DFT (r2SCAN) run on MnCu2Zn (Pmn21, #31) finished: energy above hull = 34 meV/atom, cohesive energy = 3.19 eV/atom, states at Fermi level = 0.32 per eV per atom, unenhanced Sommerfeld coefficient = 2.96 mJ/(mol K²), density = 8.02 g/cm³
DFT (r2SCAN) run on Y4Ru2Ag (R-3m, #166) finished: energy above hull = 64 meV/atom, cohesive energy = 4.87 eV/atom, states at Fermi level = 0.51 per eV per atom, unenhanced Sommerfeld coefficient = 8.40 mJ/(mol K²), density = 6.83 g/cm³
DFT (r2SCAN) run on La6AgGa2 (Immm) finished: energy above hull = 49 meV/atom, cohesive energy = 3.92 eV/atom, states at Fermi level = 0.91 per eV per atom, unenhanced Sommerfeld coefficient = 19.26 mJ/(mol K²), density = 6.30 g/cm³
DFT (r2SCAN) run on MnCo6In5 (Cmmm, #65) finished: energy above hull = 179 meV/atom, cohesive energy = 3.50 eV/atom, states at Fermi level = 0.49 per eV per atom, unenhanced Sommerfeld coefficient = 13.8 mJ/(mol K²), density = 9.19 g/cm³
r2SCAN+rVV10 run on a-Si0.83N0.1H0.07 (2.191 g/cm3) (remark: a learned potential made the glass) finished: vibrational entropy at 300 K = 2.24 k_B per atom, zero-point energy = 74.4 meV/atom
DFT (r2SCAN) run on Li2CuRhF8 (Cmmm, #65) finished: energy above hull = 22 meV/atom, cohesive energy = 3.88 eV/atom, states at Fermi level = 0.55 per eV per atom, unenhanced Sommerfeld coefficient = 15.5 mJ/(mol K²), density = 4.22 g/cm³
DFT (r2SCAN) run on CoPd2S2 (Ibam, #72) finished: energy above hull = 111 meV/atom, cohesive energy = 4.06 eV/atom, states at Fermi level = 0.48 per eV per atom, unenhanced Sommerfeld coefficient = 5.65 mJ/(mol K²), density = 7.80 g/cm³
PBEsol+DMFT run on FeCo3B4 (Pm, #6), -2.25% uniaxial strain along [010] finished: electronic heat capacity coefficient γ = 28.224 mJ/(mol K²)
DFT (r2SCAN) run on Ca2PdSi (P21/m, #11) finished: energy above hull = 51 meV/atom, cohesive energy = 3.91 eV/atom, states at Fermi level = 0.28 per eV per atom, unenhanced Sommerfeld coefficient = 2.60 mJ/(mol K²), density = 3.61 g/cm³
a learned potential, quasi-harmonic to first order, at constant pressure, without any electrons' part, on a structure that the potential relaxed and DFT didn't run on CuMn2AlTe4 (I-42m, #121) finished: heat capacity at constant pressure at 300 K by a learned potential = 190.4 J/(mol K)
PBEsol+DMFT run on Co4Mg3Ge (P4/mmm, #123), at 10 GPa finished: electronic heat capacity coefficient γ = 23.944 mJ/(mol K²)
r2SCAN+U run on CeYbSi2O7 (C2) finished: energy above hull = 2 meV/atom, states at Fermi level = 0.90 per eV per atom, unenhanced Sommerfeld coefficient = 23.2 mJ/(mol K²), density = 5.41 g/cm³
PBEsol+DMFT run on Pd4Ag2Au (Immm, #71) finished: electronic heat capacity coefficient γ = 8.750 mJ/(mol K²)
DFT (r2SCAN) run on Sr3PdIn3 (C2/m, #12) finished: energy above hull = 29 meV/atom, cohesive energy = 2.99 eV/atom, states at Fermi level = 0.55 per eV per atom, unenhanced Sommerfeld coefficient = 9.10 mJ/(mol K²), density = 5.40 g/cm³
DFT (r2SCAN) run on Ti12AuSn3 (Pmmm, #47) finished: energy above hull = 12 meV/atom, cohesive energy = 4.68 eV/atom, states at Fermi level = 0.84 per eV per atom, unenhanced Sommerfeld coefficient = 31.5 mJ/(mol K²), density = 6.64 g/cm³, formation energy with spin-orbit coupling = -0.352 eV/atom
DFT (r2SCAN) run on SrIn4Ga3 (P4/mmm, #123) finished: cohesive energy = 2.74 eV/atom, states at Fermi level = 0.29 per eV per atom, unenhanced Sommerfeld coefficient = 5.44 mJ/(mol K²), density = 6.28 g/cm³